crystal & symmetry & theory & remark & result \\
\hline
KH2MnPO5 & Pmn2_1 & r2SCAN+SOC & not the ground state & total magnetic moment 5.00 μB per formula unit \\
BaCeInBr6 & P-31c & r2SCAN+U & - & total magnetization per formula unit 1.00 Bohr magnetons \\
KEuO2 & R-3m & GGA-PBEsol & - & total spin moment 6.0 μB/formula unit \\
CaLaMnSnO6 & P1 & r2SCAN+U & - & magnetic moment per formula unit 4.0 μB \\
Li2BiNbO6 & R3 & r²SCAN & - & magnetic moment 0.00 μB/formula unit \\
Y7Zr8TiN16 & P-1 & r²SCAN & - & total magnetic moment 0.68 μB/formula unit \\
Ca3Cu2P2S & R-3m & r2SCAN+rVV10 & - & total magnetic moment 0.00 μB per formula unit \\
CrPd14Te & P4/mmm & r²SCAN & - & total moment μ_tot 2.82 μB per formula unit \\
Cs2Fe2O3Se & P-6m2 & r²SCAN & - & total spin moment 0.00 μB per formula unit \\
Zr4N & Cmce & r²SCAN & - & magnetic moment per formula unit 0.00 μB \\
ScWO4 & P-1 & r²SCAN & - & magnetic moment 0.00 μB/formula unit \\
Sr3Rh4Sn4 & I-43m & r²SCAN & - & total magnetic moment per formula unit 0.00 μB \\